Computed values

Compound & Space group & Case & Theory & Remark & Result \\
\hline
Y6InTe5 & C2/m & - & r2SCAN+rVV10 & - & L* 66; colour parameter a* -3; b* value 12; metric chroma C*_ab 13 \\
ScAl7N8 & Cm & N vacancy, Wyckoff position 2a (0.76, 0, 0.65) & DD-RSH-CAM & further charges may be stable & zero-phonon line (ZPL) for electron capture at q = +2 4.16 eV; Franck-Condon shift d_FC for capture of an electron by a center of charge +2 1.06 eV; avg. phonon energy (e⁻ capture at q = +2) 56 meV; HR factor S, lower limit (e⁻ capture, charge state +2) 18.8; classical barrier for nonradiative electron capture in the +2 charge state 2.28 eV; peak photon energy emitted if electron capture by the +2 charge state is radiative 3.11 eV \\
SrRu2Zn2B & P4/mmm & (101) surface, ending in half a plane of RuB over Zn & r²SCAN & - & surface energy per unit area 1.54 J/m^2 \\
NaCuC2 & P4/mmm & - & r²SCAN & - & VB1–VB2 splitting 0.04 eV \\